r2SCAN run on potassium metaniobate (KNbO3) [Amm2, No. 38], +1.2% (001) biaxial strain finished: longest K–neighbour distance in the first coordination sphere = 2.966 Å, strain along the (001) plane normal = -0.692 %